{"formula": "Sc2IBr3", "sg": "C2/m", "xc": "r2SCAN+rVV10", "ΔE_hull [meV per atom]": 23, "cohesion energy [eV/atom]": 4.03, "density [g/cm3]": 4.43, "formation enthalpy with spin-orbit coupling [eV/atom]": -1.634}
{"formula": "Rb2CaSnBr6", "sg": "No. 14", "xc": "r2SCAN+rVV10", "ΔE_hull [meV per atom]": 24, "cohesion energy [eV/atom]": 3.38, "density [g/cm3]": 3.84, "formation enthalpy with spin-orbit coupling [eV/atom]": -1.747}
{"formula": "BaCuAs", "sg": "No. 187", "xc": "r2SCAN+rVV10", "ΔE_hull [meV per atom]": 0.0, "cohesion energy [eV/atom]": 4.05, "density [g/cm3]": 6.21}
{"formula": "LiMn3CrO8", "sg": "No. 160", "xc": "r2SCAN+U", "ΔE_hull [meV per atom]": 25, "density [g/cm3]": 4.31}
{"formula": "KMnScS3", "sg": "Cmcm", "xc": "r2SCAN", "ΔE_hull [meV per atom]": 24, "cohesion energy [eV/atom]": 4.53, "density [g/cm3]": 2.82}
{"formula": "CaVTeO6", "sg": "No. 163", "xc": "r2SCAN", "ΔE_hull [meV per atom]": 38, "cohesion energy [eV/atom]": 5.11, "density [g/cm3]": 4.58, "formation enthalpy with spin-orbit coupling [eV/atom]": -2.203}
{"formula": "Sr2ZnBiSb", "sg": "No. 36", "xc": "r2SCAN+rVV10", "ΔE_hull [meV per atom]": 24, "cohesion energy [eV/atom]": 3.10, "density [g/cm3]": 5.82, "formation enthalpy with spin-orbit coupling [eV/atom]": -0.906}
{"formula": "SnSi7N10", "sg": "No. 7", "xc": "r2SCAN", "ΔE_hull [meV per atom]": 101, "cohesion energy [eV/atom]": 5.72, "density [g/cm3]": 3.53, "formation enthalpy with spin-orbit coupling [eV/atom]": -1.062}